Simulation summary

Formula & Space group & System & Theory & Result \\
\hline
Sc₆PdSb₂ & P6̄2m & - & r2SCAN & resistivity–mean free path product along the worst axis 51.2 ×10⁻¹⁶ Ω m²; spin polarization of the current 50 % \\
Ag₂MgSiSe₃S & Cm & at 300 K & r2SCAN & 50% thermal conductivity accumulation frequency 30 cm^-1; 90% thermal conductivity accumulation frequency 134 cm^-1 \\